We ran r2SCAN meta-GGA on Sr$_3$Ca$_{12}$Al [P4/mmm] and found that its closest Ca–Al contact distance is 3.50 Å, its closest Ca–Ca contact distance is 3.50 Å and its closest Sr–Ca contact distance is 3.96 Å.